{"formula": "Cu2InGaTe2Se2", "sg": "#5", "case": "Se-on-Te antisite defect (Se_Te), in the growth regime where the defect forms most readily", "xc": "r²SCAN+rVV10 with HSE06 band edges", "E_form at the VBM (q = 0) [eV]": -0.05}
{"formula": "ZnInGaO4", "sg": "#160", "case": "P incorporated on the In sublattice (P_In), in the growth regime where the defect forms most readily", "xc": "r²SCAN with HSE06 band edges", "remark": "further charges may be stable", "E_form at the VBM (q = +2) [eV]": -1.93, "E_form at the VBM (q = +1) [eV]": 0.97, "E_form at the VBM (q = 0) [eV]": 3.95}
{"formula": "Sr4Se3S", "sg": "#123", "case": "native Se interstitial (Se_i), in the growth regime where the defect forms most readily", "xc": "r²SCAN+rVV10 with HSE06 band edges", "E_form at the VBM (q = +2) [eV]": 1.21, "E_form at the VBM (q = -1) [eV]": 4.72}
{"formula": "Ag2CdSnSeS3", "sg": "#8", "case": "N incorporated on the Se sublattice (N_Se), in the growth regime where the defect forms most readily", "xc": "r²SCAN+rVV10 with HSE06 band edges", "E_form at the VBM (q = +1) [eV]": 4.38, "E_form at the VBM (q = 0) [eV]": 3.60, "E_form at the VBM (q = -1) [eV]": 4.27}
{"formula": "CdGa4P4S", "sg": "#160", "case": "H interstitial (H_i), in the growth regime where the defect forms most readily", "xc": "r²SCAN with HSE06 band edges", "E_form at the VBM (q = +1) [eV]": 0.81, "E_form at the VBM (q = -1) [eV]": 3.42}
{"formula": "PtP2S6", "sg": "#5", "case": "Se incorporated on the S sublattice (Se_S), 4c position, (x, y, z) = (0.24, 0.16, 0.24), growth chemical potentials minimizing the defect's E_form", "xc": "r²SCAN+rVV10 with HSE06 band edges", "remark": "further charges may be stable", "E_form at the VBM (q = +2) [eV]": 0.50, "E_form at the VBM (q = +1) [eV]": 0.26, "E_form at the VBM (q = 0) [eV]": 0.18}
{"formula": "BiNbO4", "sg": "P-1", "case": "interstitial O, in the growth that favours it most", "xc": "r²SCAN with HSE06 band edges", "remark": "further charges may be stable", "E_form at the VBM (q = 0) [eV]": 2.26, "E_form at the VBM (q = -2) [eV]": 4.75}
{"formula": "RbNa2BO3", "sg": "#59", "case": "O vacancy (V_O), 4f site at (0.54, 0.25, 0.66), at the chemical potential limit giving the lowest defect formation energy", "xc": "r²SCAN with HSE06 band edges", "remark": "further charges may be stable", "E_form at the VBM (q = +2) [eV]": -2.98, "E_form at the VBM (q = +1) [eV]": -1.23, "E_form at the VBM (q = 0) [eV]": 1.50}
{"formula": "MgTi2O2(PO4)2", "sg": "#14", "case": "H interstitial (H_i), in the growth regime where the defect forms most readily", "xc": "r²SCAN with HSE06 band edges", "remark": "further charges may be stable", "E_form at the VBM (q = +1) [eV]": -2.92, "E_form at the VBM (q = -1) [eV]": 6.71}
{"formula": "titanite-type CaAlTaO5", "case": "Tb incorporated on the Ca sublattice (Tb_Ca), in the growth regime where the defect forms most readily", "xc": "r²SCAN with HSE06 band edges", "remark": "further charges may be stable", "E_form at the VBM (q = +1) [eV]": -3.82, "E_form at the VBM (q = 0) [eV]": 0.99}
{"formula": "CuInTe2", "sg": "#122", "case": "F incorporated on the Te sublattice (F_Te), in the growth regime where the defect forms most readily", "xc": "r²SCAN+rVV10 with HSE06 band edges", "E_form at the VBM (q = +1) [eV]": 1.32, "E_form at the VBM (q = 0) [eV]": 2.09, "E_form at the VBM (q = -1) [eV]": 2.53, "E_form at the VBM (q = -2) [eV]": 3.84, "E_form at the VBM (q = -3) [eV]": 4.94}
{"formula": "ZnZrNb2O8", "sg": "#3", "case": "F incorporated on the O sublattice (F_O), at (0.28, 0.8, 0.81), Wyckoff 2e, for the growth condition that minimizes the defect's E_f", "xc": "r²SCAN with HSE06 band edges", "E_form at the VBM (q = +1) [eV]": -3.51, "E_form at the VBM (q = 0) [eV]": 0.65, "E_form at the VBM (q = -1) [eV]": 4.84}